Calculated properties

Mg2Pb2S3Se [R3m] was studied in TPSSh, where its theoretical smallest direct gap equals 1.942 eV.
Within B3PW91, K2HfTeO6 [Fm-3m] (uniaxially strained by +2.4% along [001], zero transverse strain) is found to have a theoretical smallest direct gap of 4.255 eV.